Calculated properties

[r2SCAN] γ′-trinickel aluminide: cell volume = 43.84 Å³, number of atoms in the cell = 4, volume per atom = 10.96 Å³
[PBEsol] trigonal Ga₃InAs₃Sb in P3m1: cell volume (8 atoms) = 204.0 Å³
[r2SCAN] tetragonal PbSnTe₂ in P4/nmm: cell volume (8 atoms) = 268.1 Å³, volume per atom = 33.51 Å³
[PBE] RuCo5Ni in Cm: cell volume (14 atoms) = 159.2 Å³
[Stillinger-Weber (force field)] Cd4SSe3 in P3m1: cell volume = 215.6 Å³, number of atoms in the cell = 8
[PBE] orthorhombic Cd₄PbSrO₆ in Cmmm: cell volume = 410.0 Å³, number of formula units Z = 2
[PBEsol] monoclinic InAg₃Ba₂ in Cm: cell volume = 331.3 Å³, number of atoms in the cell = 12, volume per atom = 27.61 Å³
[PBEsol] trigonal Pb₂Na in P3̄m1: cell volume (3 atoms) = 86.37 Å³
[r2SCAN+rVV10] trigonal Cs₂CmBr₆ in P3̄m1: cell volume (9 atoms) = 323.3 Å³
[r2SCAN] CaGa2O4 in Fd-3m: cell volume (56 atoms) = 655.9 Å³
[revPBE] Zn3P2S8 in P-4n2: cell volume (26 atoms) = 601.9 Å³
[PBEsol] hexagonal Sc3In in P63/mmc: cell volume = 178.6 Å³, number of formula units Z = 2
[r2SCAN] Pb2ZrRuO6 in P4/mmm: cell volume = 134.6 Å³, number of atoms in the cell = 10
[PET-MAD-S 1.6 (machine-learned potential)] cubic AuYNa₂I₆ in Fm3̄m: cell volume = 1693 Å³, number of atoms in the cell = 40, volume per atom = 42.33 Å³
[r2SCAN+rVV10] tetragonal ZnCd₂HgTe₄ in P4̄m2: cell volume = 263.4 Å³, number of formula units Z = 1, volume per atom = 32.92 Å³
[r2SCAN] orthorhombic Ir₃La₆O in Cmc2₁: cell volume (Z = 4) = 1132 Å³, volume per atom = 28.30 Å³
[PBEsol] trigonal LaMg₂As₂ in P3̄m1: cell volume (Z = 1) = 117.8 Å³, volume per atom = 23.56 Å³
[r2SCAN+rVV10] trigonal CdBrCl in P3m1: cell volume = 80.01 Å³, number of formula units Z = 1
[rSCAN] half-Heusler NiScSb in F4̄3m: cell volume = 223.8 Å³, number of atoms in the cell = 12
[PBEsol] Pb2TiSnO6 in P4/mmm: cell volume (10 atoms) = 127.9 Å³
[SCAN] tetragonal platinum dialuminide in I4/mmm: cell volume (6 atoms) = 87.81 Å³
[r2SCAN] orthorhombic Zn₄Mn₃Sc₂ in Fmmm: cell volume = 514.3 Å³, number of formula units Z = 4
[r2SCAN+rVV10] monoclinic indium germanate in P2₁/c: cell volume (Z = 2) = 279.6 Å³
[PBE+D3(BJ)] orthorhombic aluminium oxyfluoride in Pmmn: cell volume = 60.83 Å³, number of formula units Z = 2